Computed values

rhombohedral MgCN2 (R-3m), at 600 K
functional: r2SCAN meta-GGA
thermal-conductivity-weighted median phonon group velocity: 4.7 km/s

trigonal BaBPO5 (P3221), at 300 K
functional: r2SCAN meta-GGA
median speed of heat-carrying phonons along the highest-κ direction: 2.6 km/s
median lifetime of phonons carrying heat along the best-conducting direction: 1.8 ps

AgAlSe2 (P42/m), at 300 K
functional: r2SCAN+rVV10
v_median of heat carriers along the axis of smallest κ: 0.97 km/s
median τ of heat-carrying phonons along the direction of lowest κ: 9.8 ps

tetragonal NiAsO4 (I41md), at 300 K
functional: r2SCAN+U
v_median of heat carriers along the axis of smallest κ: 2.9 km/s
median τ of heat-carrying phonons along the direction of lowest κ: 6.1 ps

RbTmO2 (R-3m), at 300 K
functional: r2SCAN meta-GGA
median speed of heat-carrying phonons along the highest-κ direction: 1.9 km/s
median lifetime of phonons carrying heat along the best-conducting direction: 9.1 ps